compound & symmetry & method & result \\
\hline
Al$_{2}$PAs & R3m, No. 160 & r²SCAN & cell volume (hexagonal axes) 260.8 Å³; number of formula units Z 3 \\
Mn5Si3-type Zr$_{5}$Si$_{3}$ & - & r²SCAN & cell volume (16 atoms) 308.6 Å³ \\
LaIn2 & Imma & r2SCAN+rVV10 & cell volume 335.8 Å³; number of formula units Z 4 \\
Ag$_{2}$HgSnS$_{2}$Se$_{2}$ & C2, No. 5 & r²SCAN & cell volume (16 atoms) 421.1 Å³ \\